Calculated properties

## KNaMoO4 in P3
r2SCAN meta-GGA results
cell volume: 228.6 Å³
number of formula units Z: 2
volume per atom: 16.33 Å³

## GeInPt6 in No. 123
SevenNet-0 (machine-learned potential) results
volume of the conventional unit cell: 128.3 Å³
number of formula units Z: 1

## TiW2B4 in P42/mmc
r2SCAN meta-GGA results
conventional cell volume: 133.4 Å³
number of formula units Z: 2

## LaHCl2 in P63/mmc
HSE06 hybrid DFT results
conventional cell volume (Z = 2): 204.8 Å³

## O2SrZn in No. 123
rigid-ion Morse (force field) results
cell volume (Z = 1): 55.71 Å³

## Ba3LaO4 in No. 12
r2SCAN meta-GGA results
cell volume V (16 atoms): 323.7 Å³

## Ag2GeHgS2Se2 in No. 42
GGA-PBEsol results
conventional cell volume: 770.5 Å³
number of atoms in the cell: 32

## Ba4BiTe3 in Pm-3m
r²SCAN+rVV10 results
unit cell volume (Z = 1): 349.6 Å³

## BrCN in No. 107
HSE06+D3 results
cell volume V (Z = 2): 166.6 Å³

## SbSe3 in P4/mmm
PET-OMat-S (machine-learned potential) results
unit cell volume (4 atoms): 99.09 Å³
volume per atom: 24.77 Å³

## GaInTe in No. 156
HSE06 hybrid DFT results
cell volume V: 85.08 Å³
number of atoms in the cell: 3
volume per atom: 28.36 Å³

## LiLuNiSn in No. 216
r2SCAN meta-GGA results
volume of the unit cell: 264.6 Å³
number of atoms in the cell: 16
volume per atom: 16.54 Å³

## MoRh16Pt7 in Cm
r2SCAN meta-GGA results
cell volume: 683.0 Å³
number of formula units Z: 2

## F6MgMnRb2 in No. 123
MACE-MPA-0 (machine-learned potential) results
remark: not the ground state
unit cell volume: 152.6 Å³
number of formula units Z: 1
volume per atom: 15.26 Å³

## Mo2Nb2V3 in No. 166
GGA-PBEsol results
unit-cell volume (hexagonal axes): 312.8 Å³
number of formula units Z: 3

## AgCoRu5 in No. 160
SevenNet-0 (machine-learned potential) results
volume of the unit cell (hexagonal axes): 295.2 Å³
number of formula units Z: 3

## CaHfO6PbTi in No. 82
GGA-PBE results
cell volume V: 257.1 Å³
number of atoms in the cell: 20

## CuF6NaPd in No. 102
r2SCAN meta-GGA results
unit cell volume (Z = 2): 225.7 Å³

## Pd3Pt4Sn in No. 51
r2SCAN meta-GGA results
unit cell volume (Z = 2): 250.1 Å³
volume per atom: 15.63 Å³

## AgAsNaSb in No. 33
HSE06 hybrid DFT results
conventional cell volume (16 atoms): 404.6 Å³

## CHf2O in No. 141
DFT-LDA results
unit-cell volume: 185.6 Å³
number of formula units Z: 4

## CoNiSnSi in P4mm
GGA-PBE results
unit cell volume (Z = 1): 57.63 Å³
volume per atom: 14.41 Å³

## KNbO3 in Pm-3m
WC results
unit cell volume: 63.56 Å³
number of formula units Z: 1

## AlKP2 in No. 20
HSE06 hybrid DFT results
volume of the unit cell: 395.4 Å³
number of atoms in the cell: 16

## CoGeV in No. 129
WC results
cell volume V (6 atoms): 85.68 Å³

## BaCuNiF6 in C2
MACE-MPA-0 (machine-learned potential) results
unit-cell volume (18 atoms): 291.9 Å³

## ordered NiGe0.25Si0.75 in No. 146
GGA-PBEsol results
cell volume V (hexagonal axes): 277.0 Å³
number of atoms in the cell: 24

## ordered Sr0.25Ba0.75S in No. 123
PET-OMAD-S (machine-learned potential) results
volume of the conventional unit cell (8 atoms): 245.6 Å³

## ClHgSe in No. 2
r²SCAN+rVV10 results
unit-cell volume: 161.3 Å³
number of formula units Z: 2

## MoN2Ru in No. 58
PET-MAD-S 1.6 (machine-learned potential) results
cell volume (Z = 2): 78.84 Å³
volume per atom: 9.855 Å³

## BLi2 in No. 63
r2SCAN meta-GGA results
volume of the conventional unit cell: 163.2 Å³
number of atoms in the cell: 12

## AsScTe in No. 129
GGA-PBEsol results
volume of the unit cell: 128.1 Å³
number of formula units Z: 2